At the MS-PBEl level, ScAgS2 (P3m1) shows a volume of the unit cell of 85.35 Å³, a number of atoms in the cell of 4 and a volume per atom of 21.34 Å³. At the revPBE level, scheelite-type BaMoO4 (I4_1/a) shows a unit-cell volume of 430.8 Å³ and a number of atoms in the cell of 24. At the vdW-DF2 level, LaCoPtSi2 (P4/nmm) shows a volume of the conventional unit cell (10 atoms) of 187.8 Å³. At the r²SCAN+rVV10 level, 2H-WSe2 shows a unit-cell volume of 124.0 Å³ and a number of atoms in the cell of 6. According to HSE06, trigonal WMoSi4C6 (P3m1) has a volume of the conventional unit cell (12 atoms) of 133.0 Å³. At the PBEsol level, triclinic Cu3AgNb4O12 (P1) shows a unit cell volume of 222.8 Å³, a number of formula units Z of 1 and a volume per atom of 11.14 Å³. At the r²SCAN+rVV10 level, monoclinic CuAuTa2Se5 (Pm) shows a conventional cell volume of 399.8 Å³, a number of atoms in the cell of 18 and a volume per atom of 22.21 Å³. At the SevenNet-l3i5 (machine-learned potential) level, tetragonal LaInGa2S6 (P4/mmm) (remark: doubtful: it relaxed to a cell whose proportions differ from the given one's by over 8%) shows a unit cell volume (Z = 1) of 216.4 Å³. At the PBE level, PbHfO3 (Imma) shows a volume of the conventional unit cell (Z = 4) of 282.7 Å³. According to SCAN+rVV10, trigonal Sn3S4Te2 (P3m1) has a cell volume V of 235.0 Å³ and a number of atoms in the cell of 9. At the CHGNet 0.3.0 (machine-learned potential) level, YNi2B2C (I4/mmm) shows a conventional cell volume (12 atoms) of 130.3 Å³. At the r²SCAN+D3(BJ)-ATM level, Ta4Mo3Pt (Pmmm) shows a conventional cell volume (Z = 1) of 132.1 Å³. At the r2SCAN level, trigonal La2Pd2ZnCd (P-3m1) shows a cell volume V of 282.8 Å³, a number of atoms in the cell of 12 and a volume per atom of 23.57 Å³. At the PBEsol level, orthorhombic MgGeSb2 (Pna2_1) shows a volume of the conventional unit cell (16 atoms) of 499.7 Å³ and a volume per atom of 31.23 Å³. At the vdW-DF3-opt2 level, monoclinic Sr2N2F (C2/c) shows a conventional cell volume (20 atoms) of 353.4 Å³ and a volume per atom of 17.67 Å³. At the MACE-MPA-0 (machine-learned potential) level, tetragonal LaBiAl2O6 (P4_2/mcm) shows a volume of the unit cell (20 atoms) of 223.5 Å³. According to r²SCAN+U+rVV10, monoclinic LiNi2AlO6 (C2/m) has a volume of the unit cell of 192.6 Å³, a number of atoms in the cell of 20 and a volume per atom of 9.630 Å³. At the mBEEF level, trigonal CsGeBiBr6 (P312) shows a volume of the conventional unit cell of 375.4 Å³ and a number of formula units Z of 1. At the PBE level, tetragonal Au9InSnSb (P4mm) shows a unit cell volume of 234.3 Å³, a number of formula units Z of 1 and a volume per atom of 19.52 Å³. According to r2SCAN, tetragonal GeSi2O6 (I-42m) has a unit cell volume of 681.1 Å³ and a number of formula units Z of 4. At the HSE06 level, epsilon-Ag3Sn shows a unit cell volume (Z = 2) of 152.5 Å³. At the LDA level, Au5Sn (P-1) shows a volume of the unit cell (6 atoms) of 104.6 Å³. At the r2SCAN level, rhombohedral CaMgTi2O6 (R-3) shows a cell volume (hexagonal axes, 60 atoms) of 669.0 Å³ and a volume per atom of 11.15 Å³. At the PBE level, Sr2ZnB2O6 (C2/m) shows a volume of the unit cell (22 atoms) of 262.1 Å³. According to r²SCAN+rVV10, cubic NaCaAs (F-43m) has a volume of the unit cell (Z = 4) of 327.4 Å³ and a volume per atom of 27.28 Å³. At the PBEsol level, tetragonal HfSiGe2 (P-4m2) (remark: doubtful: two programs disagree under PBEsol) shows a unit-cell volume of 96.88 Å³ and a number of atoms in the cell of 4. According to PET-MAD-S 1.6 (machine-learned potential), hexagonal Ti3Pd3SiGe2 (P-62m) has a cell volume V of 136.9 Å³ and a number of formula units Z of 1. At the PBE level, YTaO4 (P-4m2) shows a volume of the conventional unit cell (Z = 1) of 70.05 Å³. At the PBE level, tetragonal RbScRu2O6 (I-42m) shows a volume of the conventional unit cell (Z = 2) of 239.1 Å³. According to rigid-ion Morse (force field), trigonal Ba2SrTiSn2O9 (P-3m1) has a unit cell volume (Z = 1) of 201.1 Å³ and a volume per atom of 13.41 Å³. At the LDA level, orthorhombic Li2BaSrP2 (Imm2) shows a unit cell volume of 542.4 Å³ and a number of formula units Z of 4. At the r²SCAN+rVV10 level, tetragonal Li2HgSiTe4 (I-4) shows a volume of the unit cell (Z = 2) of 487.4 Å³.